DFT results

At the GGA-PBE level, BeLi2B (P-3m1) shows a magnetic moment of 0.00 μB/formula unit.
According to revTPSS, uraninite (UO2) has a total magnetic moment per formula unit of 2.00 μB.
At the r²SCAN level, calcite-type GaBO3 shows a net moment of 0.00 μB/formula unit.
At the SCAN level, Sn2Ni3CoV2 (Pn-3m) (remark: another spin order may be lower) shows a net magnetic moment of 5.38 μB per formula unit.